Computed values

DFT-PBEsol predicts that ScNiCuSn (F-43m, No. 216) has a unit cell volume (Z = 4) of 243.7 Å³ and a volume per atom of 15.23 Å³. DFT (LDA) gives Na<sub>3</sub>LiBr<sub>4</sub> (Pm-3m, No. 221) a volume of the unit cell (8 atoms) of 184.8 Å³. DFT-r2SCAN gives Rh<sub>4</sub>Sb (I4/m, No. 87) a cell volume (Z = 2) of 148.4 Å³. r²SCAN+rVV10 predicts that LaRh<sub>2</sub>Be<sub>2</sub> (I4/mmm, No. 139) has a cell volume of 156.8 Å³, a number of atoms in the cell of 10 and a volume per atom of 15.68 Å³. DFT-HSE06 predicts that AuCuZn<sub>4</sub> (C2/m, No. 12) has a conventional cell volume of 174.7 Å³ and a number of formula units Z of 2. DFT-r2SCAN predicts that Y<sub>2</sub>GaSn (P2<sub>1</sub>/m, No. 11) has a volume of the conventional unit cell (8 atoms) of 205.5 Å³ and a volume per atom of 25.69 Å³. rVV10 gives Mo4ReS9Te (Cm) a cell volume V (30 atoms) of 583.2 Å³. PET-OMat-S (machine-learned potential) predicts that TaWIr<sub>6</sub> (P-6m2, No. 187) has a cell volume of 119.2 Å³, a number of formula units Z of 1 and a volume per atom of 14.90 Å³. PET-OMat-S (machine-learned potential) predicts that YSc<sub>2</sub>InAlN<sub>5</sub> (Imm2, No. 44) has a cell volume V (20 atoms) of 238.7 Å³. r²SCAN0 gives CsRbC2N2 (Pmm2) a cell volume V (6 atoms) of 173.3 Å³ and a volume per atom of 28.88 Å³. DFT-PBEsol predicts that B<sub>2</sub>Al<sub>4</sub>P<sub>3</sub>Sb<sub>3</sub> (P-4m2, No. 115) has a cell volume of 251.0 Å³ and a number of formula units Z of 1. r²SCAN+U predicts that Ni<sub>4</sub>V<sub>2</sub>O<sub>9</sub> (P-3c1, No. 165) has a volume of the unit cell (Z = 2) of 291.0 Å³ and a volume per atom of 9.700 Å³. rev-vdW-DF2 gives TiSnS<sub>2</sub>Se<sub>2</sub> (P-3m1, No. 164) a cell volume V of 134.5 Å³, a number of formula units Z of 1 and a volume per atom of 22.42 Å³. DFT-r2SCAN predicts that AlGa<sub>3</sub>S<sub>4</sub> (C2, No. 5) has a unit cell volume of 337.4 Å³ and a number of atoms in the cell of 16. DFT-PBEsol gives AgCuInGaSe<sub>4</sub> (I-4, No. 82) a unit cell volume (16 atoms) of 388.7 Å³ and a volume per atom of 24.30 Å³. PW91 predicts that PbK$_2$PBr (Cmmm, No. 65) (remark: doubtful: the k-mesh, or the interpolation on it, may be too coarse) has a unit cell volume of 366.6 Å³ and a number of atoms in the cell of 10. DFT-r2SCAN predicts that Cs<sub>3</sub>AsO<sub>4</sub> (Imm2, No. 44) has a conventional cell volume (16 atoms) of 383.2 Å³. r²SCAN+rVV10 predicts that Cs<sub>2</sub>NdTbS<sub>4</sub> (P-3m1, No. 164) has a unit cell volume (8 atoms) of 238.1 Å³. DFT-r2SCAN gives SrBaCu<sub>2</sub>As<sub>2</sub> (P-3m1, No. 164) a cell volume V of 142.0 Å³ and a number of atoms in the cell of 6. PBEsol+D3 gives SiH4 (C2/c) (remark: doubtful: it relaxed to a cell whose proportions differ from the given one's by over 8%) a unit cell volume (Z = 4) of 221.8 Å³ and a volume per atom of 11.09 Å³. MACE-MPA-0 (machine-learned potential) gives La3FeAl2O9 (P4/mmm) a unit cell volume (15 atoms) of 172.1 Å³. GFN1-xTB (tight binding) gives Co4GeSi3 (R3) a unit-cell volume (hexagonal axes) of 278.1 Å³ and a number of atoms in the cell of 24. r²SCAN+U+rVV10 predicts that Cs2LiMnCl6 (C2/m) has a unit-cell volume (20 atoms) of 530.4 Å³ and a volume per atom of 26.52 Å³. EAM (force field) predicts that A15 Zr<sub>3</sub>Au has a unit cell volume of 183.9 Å³ and a number of atoms in the cell of 8. r²SCAN+rVV10 predicts that CsAg<sub>2</sub>PSe<sub>4</sub> (I222, No. 23) has a cell volume (Z = 2) of 456.3 Å³. DFT-r2SCAN predicts that PbFe<sub>12</sub>O<sub>19</sub> (P6<sub>3</sub>/mmc, No. 194) has a unit cell volume of 684.2 Å³ and a number of atoms in the cell of 64. DFT-r2SCAN gives AgTaWMo (Pmmm, No. 47) a cell volume V (Z = 1) of 65.99 Å³. DFT-r2SCAN gives Na<sub>2</sub>CaLuF<sub>8</sub> (I-4m2, No. 119) a unit cell volume (24 atoms) of 308.9 Å³. rev-vdW-DF2 predicts that TiNiSb (F-43m) has a conventional cell volume (12 atoms) of 207.4 Å³ and a volume per atom of 17.28 Å³. RPBE gives Cd<sub>2</sub>ZnTe<sub>3</sub> (I-4m2, No. 119) a unit cell volume (Z = 2) of 420.7 Å³. DFT-PBE gives Na<sub>2</sub>CuBe<sub>3</sub>P<sub>3</sub> (Imm2, No. 44) a cell volume V of 268.9 Å³, a number of formula units Z of 2 and a volume per atom of 14.94 Å³. PET-MAD-S 1.6 (machine-learned potential) predicts that Hf<sub>2</sub>ZrWSi<sub>4</sub> (Pmm2, No. 25) has a conventional cell volume (Z = 1) of 136.5 Å³.